crystal  symmetry  system  functional  remark  result  lab value
NiCu5Pd3 intermetallic  Imm2  -  PBEsol  -  density of states within about 0.2 eV of the Fermi level 0.659 states/eV per atom  -
In3Ga intermetallic  Pm-3m  at the lattice parameters of Mg3Ga  r²SCAN  -  density of states within about 0.2 eV of the Fermi level 0.430 states/eV per atom; mean Fermi velocity 12.02 10⁵ m/s  -
LaMgIr4 intermetallic  F-43m  -  r²SCAN  -  mean Bader basin volume (La) 18.6 Å³; mean Bader basin volume (Mg) 6.2 Å³; mean Bader basin volume (Ir) 20.6 Å³  -
GaAlN2 (gallium aluminum nitride)  Pna21  -  HSE06, with r2SCAN's spin-orbit correction  -  computed band gap in the photodiode 4.44 eV  -
Hf6InGa intermetallic  P4/mmm  -  r²SCAN  -  field gradient Vzz (In) 0.75 ×10²¹ V/m²; field gradient's asymmetry (In) 0.00; quadrupole coupling size (In) 14.0 MHz; highest NQR line (In) 2.34 MHz; field gradient Vzz (Ga) -0.60 ×10²¹ V/m²; field gradient's asymmetry (Ga) 0.00  -
NASICON lithium titanium phosphate  -  -  HSE06  -  computed band gap 4.32 eV  -
NaAg2SbCl6  R3  -  r2SCAN+rVV10  -  field gradient Vzz (Na) 0.13 ×10²¹ V/m²; field gradient's asymmetry (Na) 0.00; quadrupole coupling size (Na) 0.327 MHz; highest NQR line (Na) 0.163 MHz; field gradient Vzz (Sb) -0.73 ×10²¹ V/m²; field gradient's asymmetry (Sb) 0.00  -
P2N6H10S  P21/c  antisite S on the N sublattice, Wyckoff position 4e at (0.17, 0.62, 0.68), chemical potentials fixed by the host's decomposition products  r2SCAN+rVV10 with HSE06 band edges  -  formation energy with Fermi level in mid gap 2.16 eV  -
Sn2Si2Ge  R3m  uniaxial strain ∥ [0001]: -2.4%, transverse dimensions constant  PBEsol  -  density of states within about 0.2 eV of the Fermi level 0.059 states/eV per atom; energy relative to the unstrained cell 6.301 meV/atom; uniaxial stress, positive in tension -3.263 GPa  -
Mo0.111W0.889Se2  P63/mmc  random alloy  HSE06  -  computed band gap 1.48 eV  -
C15H14N2O  P21  -  r2SCAN+rVV10  -  nearest neighbours (H–N) 1.01 Å; nearest neighbours (C–H) 1.08 Å; nearest neighbours (C–O) 1.24 Å; nearest neighbours (C–N) 1.34 Å; nearest neighbours (C–C) 1.39 Å  -
Cu3V2O8  P21/c  F substituting for O (site 1 of 4), 1 in 16  r2SCAN+rVV10  not the ground state  computed widest gap near the Fermi level 0.697 eV; computed gap between filled and empty levels 0.000 eV  Cu3V2O8 (phase not stated): band gap 2.0 eV (n-type, approximate)
Ag2SiSe3  P21/c  N-for-Se substitution, 4e site at (0.34, 0.18, 0.02), most favorable growth conditions for the defect  r2SCAN with HSE06 band edges  -  formation energy with Fermi level at valence band top (charge 0) 2.32 eV; formation energy with Fermi level at valence band top (charge -1) 2.45 eV  -
AgAl(SeO4)2  P-3  -  r²SCAN  -  distance to the next valence band 0.00 eV  -
Na4Np3PuS8 (sodium neptunium plutonium sulfide)  R-3m  -  HSE06  -  computed band gap 1.33 eV  -
InAl2Sn intermetallic  Fm-3m  at the lattice parameters of InGa2Sn  MS-PBEl  -  computed band gap 0.00 eV  -